DFT results

With DFT (r2SCAN), we obtain for MgPd₇Sb₂As₂ (I4/mmm, #139) an absorptive part of the interband relative permittivity at 3 eV of 8.9 and an absorptive part of the interband relative permittivity at 5 eV of 4.2.
With r2SCAN+U, we obtain for BaNi(SO₄)₂ (C2/m, #12) (at a temperature of 300 K) a thermal-conductivity-weighted median phonon group velocity of 2.2 km s⁻¹.
Calculations on La₉InGe₃S₂₁ (R3, #146) with DFT (r2SCAN) yield a mean atomic volume of 24.2 Å^3/atom.
Calculations on BAl₆P₂As₅ (Imm2, #44) ((001) plane strained biaxially by +0.5%) with TASK yield a calculated band-gap energy of 1.28 eV.
Calculations on In5Sb3As2 (C2) with SG4 yield a mean atomic volume of 31.8 Å^3/atom.
With DFT (r2SCAN), we obtain for bismuth(III) phosphate (BiPO₄) (Pmn2₁, #31) an average electron effective mass of 0.83 m_e.
With DFT (r2SCAN), we obtain for MgHg₃Te₄ (P4̄3m, #215) a calculated band-gap energy of 0.34 eV.
Calculations on Ta₄N₃ (I4/mmm, #139) with MS-B86bl yield an E_form of -0.79 eV/atom.
Calculations on Cu₂GaAl₂ (Pmmn, #59) with DFT (r2SCAN) yield a stiffness coefficient c11 of 207 GPa, a stiffness coefficient c12 of 31.3 GPa, a stiffness coefficient c13 of 89.3 GPa, a stiffness coefficient c22 of 212 GPa, a stiffness coefficient c23 of 77.3 GPa and a stiffness coefficient c33 of 196 GPa.
With r2SCAN+rVV10 with HSE06 band edges, we obtain for FeF₂ (110) (P4₂/mnm)/MgO (100) (Fm3̄m) a hole barrier from FeF₂ into MgO of 2.05 eV and an electron barrier from MgO into FeF₂ of -0.932 eV.
Calculations on Ca₃Ir₂Ge₂ (Pbcm, #57) with DFT (r2SCAN) yield a ρλ product along the least favorable axis of 94.8 ×10⁻¹⁶ Ω m².
With r2SCAN+rVV10, at 300 K with vibrations, we obtain for rock-salt scandium bismuthide a V(300 K) from r2SCAN with phonon contributions of 27.08 Å^3/atom.
With r2SCAN+rVV10 with HSE06 band edges, we obtain for Mg₂Si (111) (Fm3̄m)/GeSb₂Te₄ (0001) (R3̄m), lattice match 2 a hole barrier from Mg₂Si into GeSb₂Te₄ of 0.380 eV and an electron barrier from GeSb₂Te₄ into Mg₂Si of 0.690 eV.
With DFT (r2SCAN), we obtain for Zr₃Ti₄As₄ (Immm, #71) an absorptive part of the interband relative permittivity at 3 eV of 13 and an absorptive part of the interband relative permittivity at 5 eV of 9.4.
Calculations on holes in CuAlZrS4 (Imma) with r2SCAN with spin–orbit coupling (remark: The undoped crystal's own electrons and holes change the coefficient by 10 μV/K or more up to 10¹⁸ per cm³ at 300 K, up to 10¹⁹ at 600 K and up to 10²⁰ at 900 K, and the second set's often at heavier doping and lower temperature too. Those values, of which some even have their sign reversed, hang on the gap, and on giving electrons and holes the same relaxation time. r2SCAN usually makes a gap too narrow. HSE06 gives these bands a gap of 0.86 eV) yield a thermopower at 600 K for a doping level of 1e+18 cm⁻³ of -39 μV/K, a thermopower at 600 K for a doping level of 1e+19 cm⁻³ of 208 μV/K, a thermopower at 600 K for a doping level of 1e+20 cm⁻³ of 266 μV/K and a thermopower at 600 K for a doping level of 1e+21 cm⁻³ of 102 μV/K.
With DFT (r2SCAN), we obtain for YCu₁₀Zn₂ (Fmmm, #69) an intensity reflection coefficient at 450 nm of 59 %, an intensity reflection coefficient at 550 nm of 63 %, an intensity reflection coefficient at 633 nm of 76 % and an intensity reflection coefficient at 650 nm of 77 %.
Calculations on Sc3Co4P4 (Immm) with DFT (r2SCAN) (remark: metallic, and in good metals electrons carry most of the heat) yield a K/μ of 1.41, a speed of longitudinal sound waves of 7.46 km s⁻¹, a transverse sound velocity of 4.51 km s⁻¹, a Debye velocity of 4.98 km s⁻¹, a Debye temperature of 629 K and a minimum lattice thermal conductivity κ_min of 1.7 W/(m·K).
With r2SCAN+rVV10, we obtain for NaCl (100) (Fm3̄m) grown on K₂PtCl₄ (111) (P4/mmm) a work per unit area to separate the interface into two free surfaces of 0.173 J/m2, a minimum atom–atom distance between film and substrate of 2.65 Å and an interface dipole potential step ΔV of -0.291 eV.
Calculations on TlPF6 (R-3m) with the Bethe-Salpeter equation (on r2SCAN's bands) yield a S1 exciton binding energy (BSE) of 1.752 eV, an exciton singlet–triplet splitting of 2033.9 meV, a polarization-maximized oscillator strength of the lowest bright excitonic transition of 18.5 per nm³, a total oscillator strength f_tot of the first bright exciton of 6.18 per nm³, an offset above S1 of the lowest singlet exciton that is not optically dark of 0.000 meV and an E(first bright exciton) − E(S1) of 0.000 meV.
With DFT (PBEsol), we obtain for La₂IrCuC (P4/mmm, #123) (remark: without LO-TO splitting) a top zone-centre optical mode of 841 1/cm.
Calculations on Fr2PaF6 (P-3m1) with DFT (r2SCAN) yield an energy separation between the spin-up and spin-down valence band maxima of 5.41 eV and an opposite-spin conduction band edge above the CBM of 0.06 eV.
With DFT (r2SCAN), we obtain for the (112̄4) surface of Zn₂Ti₃O₈ (P3, #143) a specific surface energy of 0.84 J/m2.
With hybrid DFT (HSE06), we obtain for Ta₃MoSeS₇ (R3m, #160) a max. abs. magnetic moment per Ta atom (within atomic spheres) of 0.37 μB.
With DFT (r2SCAN), we obtain for HfTiPd₄Zn₂ (P4/mmm, #123) a N(EF) with SOC of 0.59 per eV per atom.